DFT results

At the DFT (PBEsol) level, AgAl₆In₂Zn (Amm2, No. 38) shows a mean Ag–neighbor distance (5 nearest neighbors) of 2.611 Å.